r2SCAN+rVV10 run on AsCePSr (space group #160) finished: minimum Ce–P interatomic distance = 2.87 Å, minimum Ce–As interatomic distance = 2.93 Å, minimum Sr–P interatomic distance = 3.13 Å